DFT results

| crystal | symmetry | theory | result |
|---|---|---|---|
| BaPtO3 (barium platinate) | C2/m | r2SCAN | C11 116 GPa; C12 46.2 GPa; C13 53.9 GPa; C22 135 GPa; C23 47.9 GPa; C33 265 GPa |
| VPO4 (vanadium(III) phosphate) | Pnma | r²SCAN+U | C44 49.2 GPa; C55 45.2 GPa; C66 65.7 GPa |
| SrPtCu4 | P-6m2 | r2SCAN | C11 148 GPa; C12 78.8 GPa; C13 84.8 GPa; C33 208 GPa; C44 49.4 GPa |
| ZnFe(PO4)2 | P21/m | r²SCAN+U | C46 12.0 GPa |
| NbRu2P12 | C2/c | r2SCAN | C44 97.1 GPa; C55 115 GPa; C66 108 GPa; C25 15.9 GPa |
| NbMnRh2 | P4/mmm | r2SCAN | C11 278 GPa; C12 146 GPa; C13 187 GPa; C33 317 GPa; C44 91.7 GPa; C66 98.9 GPa |
| K2PO3F (potassium monofluorophosphate) | Pnma | r2SCAN | C44 14.3 GPa; C55 16.2 GPa; C66 8.4 GPa |
| La(CN2)F | P21/m | r2SCAN | C46 5.7 GPa |
| C10H5F4MnO2 | P-1 | r²SCAN+rVV10 | C11 23.5 GPa; C12 6.9 GPa; C13 8.1 GPa; C22 17.8 GPa; C23 11.7 GPa; C33 23.8 GPa |
| SnTe2Se6 | C2/m | r²SCAN+rVV10 | C11 39.1 GPa; C12 21.4 GPa; C13 25.6 GPa; C22 91.2 GPa; C23 18.3 GPa; C33 48.4 GPa |
| Zr3Ni2RhAl3 | P-62m | r2SCAN | C11 229 GPa; C12 90.3 GPa; C13 136 GPa; C33 177 GPa; C44 87.6 GPa |
| Ti3Ir2In3 | P-62m | r2SCAN | C11 253 GPa; C12 123 GPa; C13 83.3 GPa; C33 264 GPa; C44 75.7 GPa |
| Y6Zn2S3 | C2/m | r2SCAN | C44 43.4 GPa; C55 44.5 GPa; C66 43.8 GPa; C15 -19.5 GPa; C25 15.5 GPa; C35 1.0 GPa |
| TlTaS3 | Pnma | r2SCAN | C44 16.4 GPa; C55 18.9 GPa; C66 21.8 GPa |
| HfZr12Al3 | P4/mmm | r2SCAN | C11 133 GPa; C12 75.7 GPa; C13 79.5 GPa; C33 144 GPa; C44 67.3 GPa; C66 73.4 GPa |
| PdC10N2H10Cl2 | P-1 | r²SCAN+rVV10 | C11 20.5 GPa; C12 13.8 GPa; C13 11.0 GPa; C22 19.4 GPa; C23 8.0 GPa; C33 24.6 GPa |